Formula & Space group & Theory & Result \\
\hline
In$_{2}$B$_{2}$PAs$_{3}$ & Cm, #8 & r2SCAN+D3(BJ)-ATM & cell volume V 311.8 Å³; number of formula units Z 2 \\
ScPdCu4 & F-43m & PET-OMat-S (machine-learned potential) & cell volume V (Z = 4) 330.8 Å³ \\